DFT results

Crystal	Space group	Theory	Result
Rb2KAu3As2	R-3m	r2SCAN+rVV10	E above hull 27 meV per atom; E_coh 3.04 eV/atom; crystallographic density Dx 6.86 g cm⁻³; ΔEf with SOC -0.516 eV/atom
Cl4KMgRb	No. 107	r2SCAN+rVV10	E above hull 11 meV per atom; E_coh 3.55 eV/atom; crystallographic density Dx 2.52 g cm⁻³